Computed values

[PBEsol] monoclinic Na2Li2ZrO4 [C2/m]: bulk modulus B = 71 GPa
[r²SCAN] orthorhombic Y2AuSn [Amm2]: bulk modulus B = 78 GPa
[r²SCAN] Y3Ir2Zn9 [Immm]: bulk modulus B = 102 GPa
[r²SCAN] rock-salt BaSe [Fm-3m]: bulk modulus B = 39 GPa [expt.: bulk modulus = 41.5 GPa]